DFT results

| Crystal | Space group | Case | Method | Result |
|---|---|---|---|---|
| C$_{12}$H$_{12}$Br$_2$CuN$_2$ | C2/c | - | r2SCAN+rVV10 | electron density-of-states effective mass 10 m₀; N$_C$ (300 K) 7.9e+20 cm^-3; gap to the next-higher conduction band in the same spin channel 0.00 eV; exchange splitting between the conduction band minima of the two spin channels 0.70 eV; m$_h$* 8.5 m₀; hole DOS mass m$_{dh}$ 8.8 m₀ |
| MnVO4·H2O | C2/c | - | HSE06 | calculated direct gap E$_g$^dir 3.15 eV |
| orthorhombic CaCl$_2$ | Pnnm | conduction electrons | HSE06+SOC | maximum S²σ/τ at 300 K for abs(S) ≥ 100 μV/K 5.6 ×10¹⁰ W/(m K² s) |
| LaIr2O6 | P-31m | - | r²SCAN | total magnetic moment per atom 0.00 μB per atom |
| yttrium palladium gold silicide YPdAuSi$_2$ | I$\bar{4}$m2 | - | r²SCAN | TCR at 300 K 0.37 % per K; electrical resistivity at 77 K 2.1 micro-ohm cm; 8 nm wire resistivity at 300 K along the best of three axes 19 micro-ohm cm; electronic mean free path λ at T = 300 K weighted by contribution to the current 11 nm; τ$_{Drude}$ (300 K) 13 fs; κ$_e$ (Wiedemann–Franz, 300 K) 57 W/(m·K) |
| Sc3FeCo2 | P4/mmm | - | r2SCAN+SOC | spin magnetisation 0.30 T |
| ordered Cs$_{1.5}$K$_{0.5}$MgCl$_4$ | P$\bar{3}$m1 | - | r2SCAN+rVV10 | unsigned quadrupole coupling constant (QCC) of Mg 5.67 MHz; highest nuclear quadrupole resonance frequency of magnesium 1.70 MHz |
| intermetallic Sc$_2$Fe$_3$Ga | R$\bar{3}$m | - | r²SCAN | maximum sphere-projected spin moment 2.47 Bohr magnetons |
| rubidium manganese selenide RbMnSe$_2$ | I$\bar{4}$m2 | - | HSE06 | calculated band gap in one spin channel 3.42 eV |
| zirconium fluoride ZrF$_4$ | P2$_1$/c | native Zr interstitial | HSE06 | ε(2+/4+) − E$_v$ 5.82 eV; E$_c$ − ε(2+/4+) 2.02 eV |
| sodium manganese plutonium sulfide Na$_2$MnPuS$_4$ | P2/m | - | r²SCAN | CBM effective mass 32.00 m₀ |
| BaSrBiVO$_6$ | R3 | keeping the BaSrBiSbO$_6$ lattice | PET-OMat-S (machine-learned potential) | lowest optical phonon frequency at Γ (imaginary shown as negative) 88.49 cm^-1 |
| lithium bismuth oxide LiBiO$_2$ | Fdd2 | - | optB86b-vdW | heat of formation -1.50 eV per atom |
| ordered VTa$_{0.5}$Nb$_{0.5}$C$_2$ | Pmm2 | - | MACE-MPA-0 (machine-learned potential) | lowest optical phonon frequency at Γ (imaginary shown as negative) 117.5 cm^-1 |
| KLi6UO6 | R-3m | - | HSE06 | largest sphere-integrated U moment magnitude 0.89 Bohr magnetons |
| Rb3LiGe9 | P4 | - | HSE06 | calculated direct gap E$_g$^dir 1.60 eV |
| ordered ScRh$_2$In$_{0.5}$Ga$_{0.5}$ | P4/mmm | - | r²SCAN | Drude plasma frequency 2.94 eV; root-mean-square Fermi velocity 5.96 ×10⁵ m/s; bulk resistivity × electron mean free path 36.3 ×10⁻¹⁶ Ω m²; lowest plasma frequency ω$_p$ 2.87 eV; maximum plasma frequency 3.07 eV; ρλ product along the best axis 32.7 ×10⁻¹⁶ Ω m² |
| intermetallic Mg$_3$PdGa | Pmmn | - | r²SCAN | average net Bader charge per Mg atom 1.50 e; average net Bader charge per Pd atom -2.60 e; average net Bader charge per Ga atom -1.88 e |
| BaMg(SeO$_4$)$_2$ | R$\bar{3}$ | - | r²SCAN | formation energy relative to the convex hull 18 meV atom⁻¹; cohesive energy 4.33 eV per atom; D$_{calc}$ 4.49 g/cm^3 |
| BaPdGa | P213 | - | r²SCAN | heat of formation -0.70 eV per atom |
| scandium trialuminide (111) (Pm$\bar{3}$m) on zinc metagermanate (0001) (R$\bar{3}$) | - | - | r2SCAN+rVV10 | smallest cross-interface atomic separation 1.97 Å; interface dipole (ID) 0.25 eV |
| Ti$_4$CN | P2/m | - | r²SCAN | bulk modulus 163 GPa |
| thallium actinium fluoride TlAcF$_4$ | I4$_1$/amd | - | r²SCAN | average Bader volume per Tl atom 28.7 Å³; average Bader volume per Ac atom 21.9 Å³; average Bader volume per F atom 15.9 Å³ |
| LiMn3Ge2Te6 | C2/m | - | r²SCAN | total magnetic moment per atom 1.17 μB per atom |